Computed values

Crystal & Space group & Theory & Result \\
\hline
Na2Ti2As2O & I4/mmm & r²SCAN & electron density of states mass 1.7 m_e; effective density of conduction states at 300 K 5.6e+19 per cm³; distance to the next conduction band of its spin 0.24 eV; hole mass 1.3 m_e; hole density of states mass 4.8 m_e; effective density of valence states at 300 K 2.6e+20 per cm³ \\
Pb2Mg(BO3)2 & C2/m & r²SCAN & electron density of states mass 0.52 m_e; effective density of conduction states at 300 K 9.5e+18 per cm³; distance to the next conduction band 1.35 eV; hole mass 0.97 m_e; hole density of states mass 1.8 m_e; effective density of valence states at 300 K 6e+19 per cm³ \\
ordered ZnTe0.2Se0.8 & I-4m2 & r²SCAN & electron density of states mass 0.13 m_e; effective density of conduction states at 300 K 1.1e+18 per cm³; distance to the next conduction band 1.34 eV; hole mass 0.61 m_e; hole density of states mass 2.0 m_e; effective density of valence states at 300 K 7.1e+19 per cm³ \\
FeZrF6 & P-1 & r2SCAN+U & electron density of states mass 11 m_e; effective density of conduction states at 300 K 9.5e+20 per cm³; distance to the next conduction band of its spin 0.02 eV; hole mass 33 m_e; hole density of states mass 23 m_e; effective density of valence states at 300 K 2.8e+21 per cm³ \\
Rb3Cd2Br7 & I4/mmm & r2SCAN+rVV10 & electron density of states mass 0.45 m_e; effective density of conduction states at 300 K 7.7e+18 per cm³; distance to the next conduction band 1.32 eV; hole mass 3.1 m_e; hole density of states mass 8.2 m_e; effective density of valence states at 300 K 5.9e+20 per cm³ \\
KCoIrSe3 & P21/m & r²SCAN & electron density of states mass 9.3 m_e; effective density of conduction states at 300 K 7.1e+20 per cm³; distance to the next conduction band of its spin 0.08 eV; hole mass 5.5 m_e; hole density of states mass 8.8 m_e; effective density of valence states at 300 K 6.5e+20 per cm³ \\
KCeIn2Br6 & R3 & r2SCAN+U & electron density of states mass 33 m_e; effective density of conduction states at 300 K 4.8e+21 per cm³; distance to the next conduction band of its spin 0.00 eV; distance to the conduction bottom of the other spin 0.85 eV; hole density of states mass 20 m_e; effective density of valence states at 300 K 2.2e+21 per cm³ \\
Gd2HfS5 & Pnma & r²SCAN & electron density of states mass 0.88 m_e; effective density of conduction states at 300 K 2.1e+19 per cm³; distance to the next conduction band of its spin 0.25 eV; hole mass 0.69 m_e; hole density of states mass 0.66 m_e; effective density of valence states at 300 K 1.3e+19 per cm³ \\
FeAu2InO6 & C2/c & r2SCAN+U & electron density of states mass 3.3 m_e; effective density of conduction states at 300 K 1.5e+20 per cm³; distance to the next conduction band of its spin 0.19 eV; hole mass 2.0 m_e; hole density of states mass 3.5 m_e; effective density of valence states at 300 K 1.6e+20 per cm³ \\
HoYGeI2 & P3m1 & r2SCAN+rVV10 & electron density of states mass 1.1 m_e; effective density of conduction states at 300 K 3.1e+19 per cm³; distance to the next conduction band 2.49 eV; hole mass 0.92 m_e; hole density of states mass 1.9 m_e; effective density of valence states at 300 K 6.6e+19 per cm³ \\
KRhF4 & P21/c & r²SCAN & electron density of states mass 6.2 m_e; effective density of conduction states at 300 K 3.9e+20 per cm³; distance to the next conduction band 0.87 eV; hole mass 7.4 m_e; hole density of states mass 18 m_e; effective density of valence states at 300 K 1.9e+21 per cm³ \\
AcScWO6 & P-31c & r²SCAN & electron density of states mass 2.6 m_e; effective density of conduction states at 300 K 1.1e+20 per cm³; distance to the next conduction band 0.12 eV; hole mass 1.5 m_e; hole density of states mass 1.6 m_e; effective density of valence states at 300 K 4.9e+19 per cm³ \\